{"compound": "C5H8N2", "space_group": "P2_1/c", "method": "r2SCAN+rVV10", "number of 2p electrons per carbon atom in filled states": 2.8, "occupied C 2p band centre relative to the VBM [eV]": -5.06, "number of 1s electrons per hydrogen atom in filled states": 0.6, "occupied H 1s band centre relative to the VBM [eV]": -5.43, "number of 2p electrons per nitrogen atom in filled states": 3.3, "occupied N 2p band centre relative to the VBM [eV]": -4.14}
{"compound": "CdI2/BiBrTe van der Waals heterostructure", "method": "r2SCAN+rVV10", "interfacial binding energy (Eb) [meV Å⁻²]": 10.11, "d_int [angstrom]": 3.786, "interfacial dipole [eV]": -0.053}
{"compound": "RuGa3", "space_group": "P42/mnm", "method": "HSE06 hybrid DFT", "high-frequency dielectric constant": 16.4, "index of refraction (n)": 4.05, "birefringence": 0.059, "reflectance in the transparent region below the gap": 0.365, "electronic dipole polarizability [Å³ per formula unit]": 14.0}
{"compound": "alpha-KGdW2O8", "system": "evaluated at temperature T = 300 K", "lab value": "thermal conductivity 3.8 W/(m K) (undoped)", "method": "r2SCAN meta-GGA", "κL [W m⁻¹ K⁻¹]": 2.4, "lattice thermal conductivity κl in the absence of isotopic disorder [W m⁻¹ K⁻¹]": 2.4, "κ_lat (grain size 100 nm) [W m⁻¹ K⁻¹]": 2.0, "lattice component of thermal diffusivity [mm²/s]": 1.0, "CV per unit volume [MJ/(m³ K)]": 2.35, "mode-heat-capacity-weighted average anharmonic linewidth as a percentage of frequency": 2.0}
{"compound": "ordered Ga0.7Al0.3", "space_group": "P-1", "method": "r2SCAN meta-GGA", "ε2 at 3 eV excluding the intraband (Drude) term": 9.3, "ε2 at 5 eV excluding the intraband (Drude) term": 1.8}
{"compound": "BaLa2Ag3", "space_group": "P4/mmm", "method": "r2SCAN meta-GGA", "remark": "metallic, and in good metals electrons carry most of the heat", "bulk modulus divided by modulus of rigidity": 2.75, "speed of sound (longitudinal) [km s⁻¹]": 3.02, "S-wave velocity VS [km s⁻¹]": 1.49, "mean acoustic wave velocity [km s⁻¹]": 1.68, "T_Debye [K]": 161, "κL,min [W m⁻¹ K⁻¹]": 0.35}
{"compound": "Mg4MnTe4Se", "space_group": "I-4", "system": "(1 1 0) face, terminated by half a layer of Te, with Mn beneath, from the bulk band edges", "method": "r2SCAN+rVV10", "surface electron affinity (EA) [eV]": 3.35}
{"compound": "WO2Cl2", "space_group": "Pmc2_1", "system": "point defect N_O, 2a site at (0, 0.49, 0.48)", "method": "DD-RSH-CAM", "remark": "further charges may be stable", "(3+/2+) CTL above the VBM [eV]": 1.70, "(3+/2+) CTL below the CBM [eV]": 2.94, "(2+/1-) CTL above the VBM [eV]": 2.46, "(2+/1-) CTL below the CBM [eV]": 2.18}